First-principles data

r2SCAN+rVV10 run on Fm-3m LiI(110) on I-42d CuAlSe2(101) finished: ideal work of separation = 0.500 J/m^2, closest atomic contact across the interface = 2.47 angstrom, interfacial dipole = -1.13 eV